Li2PdH2 (I4/mmm)
functional: r2SCAN meta-GGA
vibrational contribution to the free energy at 50 K: 99 meV per atom
vibrational contribution to the free energy at 100 K: 98 meV per atom
vibrational contribution to the free energy at 200 K: 89 meV per atom
vibrational contribution to the free energy at 298 K: 75 meV per atom
vibrational contribution to the free energy at 600 K: -1 meV per atom
vibrational contribution to the free energy at 1000 K: -152 meV per atom

C8H4N2O2 (P21/c, #14)
functional: r2SCAN+rVV10
vibrational contribution to the free energy at 50 K: 190 meV per atom
vibrational contribution to the free energy at 100 K: 189 meV per atom
vibrational contribution to the free energy at 200 K: 183 meV per atom
vibrational contribution to the free energy at 298 K: 175 meV per atom
vibrational contribution to the free energy at 600 K: 130 meV per atom
vibrational contribution to the free energy at 1000 K: 33 meV per atom

AgHfSi2O7 (C2, #5)
functional: r2SCAN meta-GGA
vibrational contribution to the free energy at 50 K: 82 meV per atom
vibrational contribution to the free energy at 100 K: 80 meV per atom
vibrational contribution to the free energy at 200 K: 70 meV per atom
vibrational contribution to the free energy at 298 K: 54 meV per atom
vibrational contribution to the free energy at 600 K: -28 meV per atom
vibrational contribution to the free energy at 1000 K: -189 meV per atom

CuAsO4 (C2/m, #12)
functional: r2SCAN+rVV10
vibrational contribution to the free energy at 50 K: 81 meV per atom
vibrational contribution to the free energy at 100 K: 80 meV per atom
vibrational contribution to the free energy at 200 K: 73 meV per atom
vibrational contribution to the free energy at 298 K: 61 meV per atom
vibrational contribution to the free energy at 600 K: -11 meV per atom
vibrational contribution to the free energy at 1000 K: -159 meV per atom

Al2GeO5 (Cmcm, #63)
functional: r2SCAN meta-GGA
vibrational contribution to the free energy at 50 K: 86 meV per atom
vibrational contribution to the free energy at 100 K: 86 meV per atom
vibrational contribution to the free energy at 200 K: 81 meV per atom
vibrational contribution to the free energy at 298 K: 70 meV per atom
vibrational contribution to the free energy at 600 K: 6 meV per atom
vibrational contribution to the free energy at 1000 K: -133 meV per atom

Mg3SeS2 (Immm, #71)
functional: r2SCAN meta-GGA
vibrational contribution to the free energy at 50 K: 38 meV per atom
vibrational contribution to the free energy at 100 K: 36 meV per atom
vibrational contribution to the free energy at 200 K: 22 meV per atom
vibrational contribution to the free energy at 298 K: -2 meV per atom
vibrational contribution to the free energy at 600 K: -118 meV per atom
vibrational contribution to the free energy at 1000 K: -330 meV per atom

RbCdAuS2 (Pcca, #54)
functional: r2SCAN+rVV10
vibrational contribution to the free energy at 50 K: 24 meV per atom
vibrational contribution to the free energy at 100 K: 16 meV per atom
vibrational contribution to the free energy at 200 K: -13 meV per atom
vibrational contribution to the free energy at 298 K: -53 meV per atom
vibrational contribution to the free energy at 600 K: -218 meV per atom
vibrational contribution to the free energy at 1000 K: -497 meV per atom

YTiO3F (C2/m)
functional: r2SCAN meta-GGA
vibrational contribution to the free energy at 50 K: 65 meV per atom
vibrational contribution to the free energy at 100 K: 63 meV per atom
vibrational contribution to the free energy at 200 K: 55 meV per atom
vibrational contribution to the free energy at 298 K: 38 meV per atom
vibrational contribution to the free energy at 600 K: -48 meV per atom
vibrational contribution to the free energy at 1000 K: -219 meV per atom

Rb4ThO4 (C2/m, #12)
functional: r2SCAN meta-GGA
vibrational contribution to the free energy at 50 K: 33 meV per atom
vibrational contribution to the free energy at 100 K: 29 meV per atom
vibrational contribution to the free energy at 200 K: 8 meV per atom
vibrational contribution to the free energy at 298 K: -23 meV per atom
vibrational contribution to the free energy at 600 K: -161 meV per atom
vibrational contribution to the free energy at 1000 K: -402 meV per atom

Rb2Se2O7 (C2/c, #15)
functional: r2SCAN meta-GGA
vibrational contribution to the free energy at 50 K: 62 meV per atom
vibrational contribution to the free energy at 100 K: 58 meV per atom
vibrational contribution to the free energy at 200 K: 41 meV per atom
vibrational contribution to the free energy at 298 K: 15 meV per atom
vibrational contribution to the free energy at 600 K: -100 meV per atom
vibrational contribution to the free energy at 1000 K: -306 meV per atom

VMoO5 (Cm, #8)
functional: r2SCAN+U
vibrational contribution to the free energy at 50 K: 75 meV per atom
vibrational contribution to the free energy at 100 K: 74 meV per atom
vibrational contribution to the free energy at 200 K: 66 meV per atom
vibrational contribution to the free energy at 298 K: 51 meV per atom
vibrational contribution to the free energy at 600 K: -29 meV per atom
vibrational contribution to the free energy at 1000 K: -189 meV per atom

Mn (P4132, #213)
functional: r2SCAN meta-GGA
vibrational contribution to the free energy at 50 K: 34 meV per atom
vibrational contribution to the free energy at 100 K: 32 meV per atom
vibrational contribution to the free energy at 200 K: 16 meV per atom
vibrational contribution to the free energy at 298 K: -10 meV per atom
vibrational contribution to the free energy at 600 K: -134 meV per atom
vibrational contribution to the free energy at 1000 K: -356 meV per atom

CsAuF6 (R-3, #148)
functional: r2SCAN meta-GGA
vibrational contribution to the free energy at 50 K: 48 meV per atom
vibrational contribution to the free energy at 100 K: 42 meV per atom
vibrational contribution to the free energy at 200 K: 22 meV per atom
vibrational contribution to the free energy at 298 K: -7 meV per atom
vibrational contribution to the free energy at 600 K: -135 meV per atom
vibrational contribution to the free energy at 1000 K: -361 meV per atom

Mn3PS8 (R-3m, #166)
functional: r2SCAN+rVV10
vibrational contribution to the free energy at 50 K: 49 meV per atom
vibrational contribution to the free energy at 100 K: 47 meV per atom
vibrational contribution to the free energy at 200 K: 37 meV per atom
vibrational contribution to the free energy at 298 K: 18 meV per atom
vibrational contribution to the free energy at 600 K: -81 meV per atom
vibrational contribution to the free energy at 1000 K: -271 meV per atom

HfFeRuSn (F-43m)
functional: r2SCAN meta-GGA
vibrational contribution to the free energy at 50 K: 32 meV per atom
vibrational contribution to the free energy at 100 K: 29 meV per atom
vibrational contribution to the free energy at 200 K: 12 meV per atom
vibrational contribution to the free energy at 298 K: -15 meV per atom
vibrational contribution to the free energy at 600 K: -143 meV per atom
vibrational contribution to the free energy at 1000 K: -371 meV per atom

HgCdTe2 (I-42d)
functional: r2SCAN+rVV10
vibrational contribution to the free energy at 50 K: 14 meV per atom
vibrational contribution to the free energy at 100 K: 4 meV per atom
vibrational contribution to the free energy at 200 K: -32 meV per atom
vibrational contribution to the free energy at 298 K: -79 meV per atom
vibrational contribution to the free energy at 600 K: -269 meV per atom
vibrational contribution to the free energy at 1000 K: -581 meV per atom

Ca2BiZrO6 (R3, #146)
functional: r2SCAN meta-GGA
vibrational contribution to the free energy at 50 K: 54 meV per atom
vibrational contribution to the free energy at 100 K: 52 meV per atom
vibrational contribution to the free energy at 200 K: 42 meV per atom
vibrational contribution to the free energy at 298 K: 24 meV per atom
vibrational contribution to the free energy at 600 K: -72 meV per atom
vibrational contribution to the free energy at 1000 K: -257 meV per atom

Ba2Sr2P2O (I4/mmm, #139)
functional: r2SCAN+rVV10
vibrational contribution to the free energy at 50 K: 27 meV per atom
vibrational contribution to the free energy at 100 K: 22 meV per atom
vibrational contribution to the free energy at 200 K: -2 meV per atom
vibrational contribution to the free energy at 298 K: -37 meV per atom
vibrational contribution to the free energy at 600 K: -186 meV per atom
vibrational contribution to the free energy at 1000 K: -443 meV per atom

CaMg(TeO3)2 (C2/c, #15)
functional: r2SCAN meta-GGA
vibrational contribution to the free energy at 50 K: 62 meV per atom
vibrational contribution to the free energy at 100 K: 59 meV per atom
vibrational contribution to the free energy at 200 K: 46 meV per atom
vibrational contribution to the free energy at 298 K: 25 meV per atom
vibrational contribution to the free energy at 600 K: -75 meV per atom
vibrational contribution to the free energy at 1000 K: -263 meV per atom

La6Sb4O12Te3 (Fd-3m)
functional: r2SCAN meta-GGA
vibrational contribution to the free energy at 50 K: 45 meV per atom
vibrational contribution to the free energy at 100 K: 42 meV per atom
vibrational contribution to the free energy at 200 K: 25 meV per atom
vibrational contribution to the free energy at 298 K: 0.0 meV per atom
vibrational contribution to the free energy at 600 K: -118 meV per atom
vibrational contribution to the free energy at 1000 K: -332 meV per atom

La5Ru3Al2 (I213)
functional: r2SCAN meta-GGA
vibrational contribution to the free energy at 50 K: 21 meV per atom
vibrational contribution to the free energy at 100 K: 15 meV per atom
vibrational contribution to the free energy at 200 K: -13 meV per atom
vibrational contribution to the free energy at 298 K: -51 meV per atom
vibrational contribution to the free energy at 600 K: -214 meV per atom
vibrational contribution to the free energy at 1000 K: -490 meV per atom

LaAl(PO4)2 (P-3)
functional: r2SCAN meta-GGA
vibrational contribution to the free energy at 50 K: 94 meV per atom
vibrational contribution to the free energy at 100 K: 93 meV per atom
vibrational contribution to the free energy at 200 K: 86 meV per atom
vibrational contribution to the free energy at 298 K: 72 meV per atom
vibrational contribution to the free energy at 600 K: 1 meV per atom
vibrational contribution to the free energy at 1000 K: -145 meV per atom

InIrF6 (C2/m, #12)
functional: r2SCAN+rVV10
vibrational contribution to the free energy at 50 K: 54 meV per atom
vibrational contribution to the free energy at 100 K: 51 meV per atom
vibrational contribution to the free energy at 200 K: 37 meV per atom
vibrational contribution to the free energy at 298 K: 15 meV per atom
vibrational contribution to the free energy at 600 K: -90 meV per atom
vibrational contribution to the free energy at 1000 K: -287 meV per atom

Ba2ZnBiP (P21/m, #11)
functional: r2SCAN+rVV10
vibrational contribution to the free energy at 50 K: 20 meV per atom
vibrational contribution to the free energy at 100 K: 12 meV per atom
vibrational contribution to the free energy at 200 K: -17 meV per atom
vibrational contribution to the free energy at 298 K: -58 meV per atom
vibrational contribution to the free energy at 600 K: -228 meV per atom
vibrational contribution to the free energy at 1000 K: -513 meV per atom

monazite PrPO4
functional: r2SCAN meta-GGA
vibrational contribution to the free energy at 50 K: 87 meV per atom
vibrational contribution to the free energy at 100 K: 85 meV per atom
vibrational contribution to the free energy at 200 K: 77 meV per atom
vibrational contribution to the free energy at 298 K: 62 meV per atom
vibrational contribution to the free energy at 600 K: -16 meV per atom
vibrational contribution to the free energy at 1000 K: -171 meV per atom

MnInCr4S8 (F-43m, #216)
functional: r2SCAN meta-GGA
vibrational contribution to the free energy at 50 K: 43 meV per atom
vibrational contribution to the free energy at 100 K: 41 meV per atom
vibrational contribution to the free energy at 200 K: 28 meV per atom
vibrational contribution to the free energy at 298 K: 5 meV per atom
vibrational contribution to the free energy at 600 K: -105 meV per atom
vibrational contribution to the free energy at 1000 K: -309 meV per atom

ZnMnGa4S8 (C2, #5)
functional: r2SCAN meta-GGA
vibrational contribution to the free energy at 50 K: 42 meV per atom
vibrational contribution to the free energy at 100 K: 39 meV per atom
vibrational contribution to the free energy at 200 K: 23 meV per atom
vibrational contribution to the free energy at 298 K: -1 meV per atom
vibrational contribution to the free energy at 600 K: -118 meV per atom
vibrational contribution to the free energy at 1000 K: -331 meV per atom

SrYO(BO3) (Pnma, #62)
functional: r2SCAN meta-GGA
vibrational contribution to the free energy at 50 K: 80 meV per atom
vibrational contribution to the free energy at 100 K: 79 meV per atom
vibrational contribution to the free energy at 200 K: 69 meV per atom
vibrational contribution to the free energy at 298 K: 53 meV per atom
vibrational contribution to the free energy at 600 K: -30 meV per atom
vibrational contribution to the free energy at 1000 K: -194 meV per atom

BaSr2As2 (P-3m1, #164)
functional: r2SCAN+rVV10
vibrational contribution to the free energy at 50 K: 19 meV per atom
vibrational contribution to the free energy at 100 K: 11 meV per atom
vibrational contribution to the free energy at 200 K: -17 meV per atom
vibrational contribution to the free energy at 298 K: -57 meV per atom
vibrational contribution to the free energy at 600 K: -226 meV per atom
vibrational contribution to the free energy at 1000 K: -509 meV per atom

ScNiSi (Pnma, #62)
functional: r2SCAN meta-GGA
vibrational contribution to the free energy at 50 K: 43 meV per atom
vibrational contribution to the free energy at 100 K: 41 meV per atom
vibrational contribution to the free energy at 200 K: 29 meV per atom
vibrational contribution to the free energy at 298 K: 6 meV per atom
vibrational contribution to the free energy at 600 K: -102 meV per atom
vibrational contribution to the free energy at 1000 K: -305 meV per atom

BaPtSbO6 (P312, #149)
functional: r2SCAN meta-GGA
vibrational contribution to the free energy at 50 K: 64 meV per atom
vibrational contribution to the free energy at 100 K: 61 meV per atom
vibrational contribution to the free energy at 200 K: 50 meV per atom
vibrational contribution to the free energy at 298 K: 31 meV per atom
vibrational contribution to the free energy at 600 K: -64 meV per atom
vibrational contribution to the free energy at 1000 K: -245 meV per atom

kesterite Ag2ZnSnTe4
functional: r2SCAN+rVV10
vibrational contribution to the free energy at 50 K: 18 meV per atom
vibrational contribution to the free energy at 100 K: 10 meV per atom
vibrational contribution to the free energy at 200 K: -21 meV per atom
vibrational contribution to the free energy at 298 K: -64 meV per atom
vibrational contribution to the free energy at 600 K: -239 meV per atom
vibrational contribution to the free energy at 1000 K: -531 meV per atom